crystal & symmetry & functional & E_ads(O) from RPBE [eV] \\
\hline
(101̄4)-oriented TaHfC₂ surface & R3̄m & RPBE & 0.291 \\